Computed values

KNdTe2 (Fd-3m)
functional: PBE
remark: 4f moments left out
net moment per formula unit: 0.00 μB